Task: estimate the DFT-r2SCAN result for Mg2AuAg in Fm-3m.
Answer: lowest Γ-point phonon frequency excluding acoustic modes (imaginary reported as negative) 78.57 cm-1, mean linear expansion coefficient α at 300 K 19.58 ×10⁻⁶ K⁻¹, Grüneisen coefficient at a temperature of 300 K 2.187, heat capacity Cp at 300 K 98.84 J/(mol K) and entropy at 298.15 K 155.64 J/(mol K)